Al$_{3}$Au$_{2}$Ba in P6/mmm, #191 by SCAN => near-Fermi-level density of states (DOS, window half-width ≈ 0.2 eV) 0.365 states/eV per atom
TiZrPtS6 in P3m1, at 3 GPa by rev-vdW-DF2 => near-Fermi-level density of states (DOS, window half-width ≈ 0.2 eV) 0.183 states/eV per atom
Ir2Pt in Immm by r2SCAN meta-GGA => near-Fermi-level density of states (DOS, window half-width ≈ 0.2 eV) 1.214 states/eV per atom, mean carrier speed at the Fermi energy 4.589 10⁵ m/s, shear modulus (VRH average) 169.2 GPa, E$_{Hill}$ 435.4 GPa, polycrystalline Poisson's ratio ν (Hill average) 0.287, longitudinal wave velocity of the polycrystalline aggregate 5.080 km s⁻¹
In$_{2}$Ni in Fm$\bar{3}$m, #225 by DFT (PBEsol) => near-Fermi-level density of states (DOS, window half-width ≈ 0.2 eV) 0.439 states/eV per atom, mean carrier speed at the Fermi energy 9.745 10⁵ m/s